Simulation summary

- monoclinic B5Ca3ClH2Na2O18S2 (C2/c), Be_{B}, crystallographic site 4e, x/a = 0, y/b = 0.81, z/c = 0.25: r2SCAN with HSE06 band edges (remark: further charges may be stable) FWHM at 300 K of the luminescence from electron capture by a centre of charge 0 0.94 eV
- Li8Ta2O9 (P-1), interstitial Li: r2SCAN with HSE06 band edges (remark: further charges may be stable) emission FWHM at 300 K for hole capture in charge state 0 0.73 eV
- triclinic O12Y4Zr3 (P-1), Zr_{Y}, 2i position, fractional coordinates 0.39, 0.7, 0.87: r2SCAN with HSE06 band edges (remark: further charges may be stable) emission FWHM at 300 K for hole capture in charge state 0 0.64 eV
- rhombohedral CdF6Pd (R-3), V_{F}: r2SCAN with HSE06 band edges FWHM at 300 K of the luminescence from electron capture by a centre of charge +1 0.58 eV
- praseodymium indate perovskite, indium-on-praseodymium antisite: r2SCAN with HSE06 band edges (remark: further charges may be stable) emission FWHM at 300 K for hole capture in charge state -2 0.59 eV
- MgZnO2 (R-3m), O vacancy: r2SCAN with HSE06 band edges (remark: further charges may be stable) emission FWHM at 300 K for hole capture in charge state +1 0.61 eV
- Sr2ZnS3 (Pnma), Zn on S's site, site 4c at 0.01 0.25 0.4: r2SCAN with HSE06 band edges FWHM at 300 K of the luminescence from electron capture by a centre of charge +2 0.46 eV
- tetragonal zirconia (P42/nmc), Co_{i}: DD-RSH-CAM (remark: further charges may be stable) emission FWHM at 300 K for hole capture in charge state +1 0.65 eV